When copper metaborate B2CuO4 is calculated with r²SCAN+U+rVV10 (remark: the magnetic order is undecided), the net magnetic moment is 0.67 μB per formula unit.